Simulation summary

LaIrNbO6 [P-31c] by SevenNet-l3i5 (machine-learned potential) → volume of the conventional unit cell 256.3 Å³, number of formula units Z 2